First-principles data

Task: estimate the DFT (r2SCAN) result for BaCo2N2 (I4/mcm).
Answer: volume of the conventional unit cell 327.4 Å³, number of atoms in the cell 20 and volume per atom 16.37 Å³

Q: What does r2SCAN+rVV10 give for monoclinic barium hexathiohypodiphosphate (P21/c, no. 14)?
A: The unit-cell volume is 510.0 Å³ and the number of atoms in the cell is 20.

Q: What does hybrid DFT (HSE06) give for monoclinic gallium(III) selenide?
A: The unit cell volume (20 atoms) is 506.9 Å³.

Q: What does DFT-PBEsol give for orthorhombic calcium zinc selenide CaZnSe2 (Cmmm, no. 65)?
A: The volume of the unit cell is 473.1 Å³, the number of atoms in the cell is 16 and the volume per atom is 29.57 Å³.

Task: estimate the DFT (r2SCAN) result for rhombohedral mercury cadmium telluride HgCdTe2 (R3m, no. 160).
Answer: unit cell volume (hexagonal axes, 12 atoms) 423.6 Å³

Q: What does DFT (r2SCAN) give for orthorhombic SnRhSbO6 (Cmmm, no. 65)?
A: The conventional cell volume (36 atoms) is 413.6 Å³ and the volume per atom is 11.49 Å³.

Task: estimate the r2SCAN+rVV10 result for CrVO3 (P1).
Answer: unit cell volume 194.6 Å³ and number of atoms in the cell 20

Task: estimate the DFT (r2SCAN) result for hexagonal Hf3Si2N2 (P63/mmc, no. 194).
Answer: unit-cell volume (Z = 2) 193.3 Å³

Q: What does DFT (r2SCAN) give for orthorhombic dysprosium gallium silicide Dy2GaSi (Amm2, no. 38)?
A: The unit-cell volume (8 atoms) is 180.2 Å³.

Q: What does SCAN give for monoclinic NiPtGeSi (Pm, no. 6)?
A: The unit cell volume (8 atoms) is 111.2 Å³.

Q: What does HSEsol give for tetragonal PtNi2Al3 intermetallic (P4/mmm, no. 123)?
A: The conventional cell volume is 74.25 Å³, the number of formula units Z is 1 and the volume per atom is 12.38 Å³.

Q: What does DFT (r2SCAN) give for monoclinic HgCu2SiTe3Se (Cm, no. 8)?
A: The volume of the unit cell (Z = 2) is 424.8 Å³.